Q: What does r²SCAN+U and HSE06 give for libethenite-type Co2(PO4)(OH)?
A: The optical permittivity ε_opt is 2.90, the ionic permittivity is 3.49, the n is 1.70, the birefringence Δn is 0.030, the electronic zero-frequency reflectivity R(0) is 0.068 and the electronic contribution to the polarizability is 9.37 Å³ per formula unit.

Q: What does r²SCAN+rVV10 give for Pa-3 CuS2 (100) grown on C2/c Ba2ZnO3 (001) (remark: this method failed a lab check: work of separation)?
A: The ideal work of separation (W_sep) is 0.73 J/m2.

Task: estimate the r²SCAN+U, with HSE06's ε∞ result for LiFeF4 (space group P2_1/c, #14).
Answer: static relative permittivity 8.7

Task: estimate the r²SCAN+U result for LiCeO2 (space group P2_1/c, #14) (temperature: 300 K).
Answer: phonon frequency below which 50% of the heat is carried for a grain size of 100 nm 63 cm⁻¹ and phonon frequency below which 90% of the heat is carried for a grain size of 100 nm 324 cm⁻¹

Task: estimate the r²SCAN result for TiRuIrAl (space group F-43m, #216) (temperature: 600 K).
Answer: phonon frequency below which 50% of the heat is carried for a grain size of 100 nm 110 cm⁻¹ and phonon frequency below which 90% of the heat is carried for a grain size of 100 nm 290 cm⁻¹

Task: estimate the r²SCAN with HSE06 band edges result for the copper interstitial in Li4SeO5 (space group C2/c, #15) (under the most favorable growth conditions for the defect) (remark: further charges may be stable).
Answer: formation energy with the Fermi level at midgap 3.14 eV

Q: What does r²SCAN give for La3Ir4Sn4 (space group I-43m, #217)?
A: The formation energy from the elements is -0.65 eV/atom.

Q: What does optB88-vdW+SOC give for hematite (Fe2O3)?
A: The computed energy gap is 0.00 eV.
Experimentally, it has a band gap of 2.1 eV (300 K).

Q: What does r²SCAN give for GaTi4N3 (space group P6_3/mmc, #194)?
A: The CIELAB lightness is 84, the CIELAB a* is -1, the b* value is 12 and the CIELAB chroma C* is 12.

Q: What does HSE give for K6PdAs2 (space group R-3m, #166)?
A: The computed energy gap is 0.45 eV.

Task: estimate the r²SCAN result for Pd6ZnSb (space group P4/mmm, #123).
Answer: ρλ product along the least favorable axis 14.9 ×10⁻¹⁶ Ω m²

Task: estimate the r²SCAN+rVV10 result for ScTe2 (space group Immm).
Answer: Sc 3d partial density of states at the Fermi level per eV per Sc atom 0.21, Te 5s partial density of states at the Fermi level per eV per Te atom 0.009 and Te 5p partial density of states at the Fermi level per eV per Te atom 0.30

Q: What does r²SCAN give for GaAsO4 (space group Cmmm, #65) (remark: without LO-TO splitting)?
A: The ω_max(Γ) is 832 cm⁻¹.

Task: estimate the r²SCAN+rVV10 shifted to the HSE06 gap result for (N2H6)(BF4)2 (space group P-1).
Answer: refractive index at 9° from [001] at a wavelength of 589 nm 1.39, real part of the refractive index at 589 nm with the electric field 9° off the a axis 1.39 and principal refractive index at 589 nm approximately along b* 1.41

Task: estimate the HSE06+SOC result for conduction-band electrons in Ba3Sb2P (space group P-62m, #189).
Answer: peak τ-scaled power factor σS²/τ at room temperature 16 ×10¹⁰ W/(m K² s), peak τ-scaled power factor σS²/τ at 600 K 43 ×10¹⁰ W/(m K² s) and peak τ-scaled power factor σS²/τ at 900 K 65 ×10¹⁰ W/(m K² s)

Q: What does WC give for HfNiGa (space group P-62m, #189) (+1% [0001] uniaxial strain)?
A: The D(E) averaged from about 0.2 eV below to about 0.2 eV above EF is 0.350 states/eV per atom.